Zr4Si2CN (P-3m1)
functional: DFT-LDA
volume of the conventional unit cell: 121.2 Å³
number of formula units Z: 1
volume per atom: 15.14 Å³

AlAg (P4/mmm)
functional: GGA-PBEsol
cell volume (Z = 1): 32.37 Å³

rosiaite (PbSb2O6)
functional: SevenNet-l3i5 (machine-learned potential)
volume of the conventional unit cell: 137.6 Å³
number of formula units Z: 1
volume per atom: 15.29 Å³

HfAg5 (P4/mmm)
functional: GGA-PBEsol
unit cell volume (6 atoms): 104.2 Å³
volume per atom: 17.36 Å³

CsBr2Cl (R3m)
functional: r2SCAN+rVV10
conventional cell volume (hexagonal axes, 12 atoms): 407.6 Å³

Cd2Sb2O7 (C2/m)
functional: GGA-PBEsol
unit-cell volume: 343.6 Å³
number of atoms in the cell: 22

FeZn3Ge2O8 (P2_1/c)
functional: PBE+U
cell volume: 328.2 Å³
number of formula units Z: 2

LaPtGa2 (Cmcm)
functional: r2SCAN meta-GGA
unit cell volume: 670.1 Å³
number of formula units Z: 8